With DFT-r2SCAN, we obtain for K2NiF4-type Ca2SiO4 (I4/mmm) a unit cell volume (14 atoms) of 148.9 Å³.
With DFT-r2SCAN, we obtain for cubic Y$_3$BiS$_6$ (Ia$\bar{3}$, no. 206) a volume of the conventional unit cell (80 atoms) of 2097 Å³.
Calculations on B2 TaRu (Pm$\bar{3}$m, no. 221) with DFT-PBE yield a volume of the conventional unit cell (2 atoms) of 31.94 Å³.
With r²SCAN+rVV10, we obtain for CsDyW2O8 (P2/c) a unit cell volume of 379.9 Å³, a number of formula units Z of 2 and a volume per atom of 15.83 Å³.
Calculations on monoclinic Mg$_8$Hg$_7$RuSe$_8$S$_8$ (Cm, no. 8) with r²SCAN+rVV10 yield a unit cell volume of 1626 Å³ and a number of formula units Z of 2.
Calculations on LiAgIn2 (F-43m) with DFT-PBEsol yield a unit cell volume of 315.7 Å³ and a number of atoms in the cell of 16.
Calculations on cubic NaNbN$_2$ (Fd$\bar{3}$m, no. 227) with r²SCAN+rVV10 yield a volume of the unit cell (Z = 16) of 729.0 Å³.
Calculations on monoclinic IrSbAs (P2$_1$/c, no. 14) with DFT-r2SCAN yield a cell volume of 239.1 Å³, a number of atoms in the cell of 12 and a volume per atom of 19.93 Å³.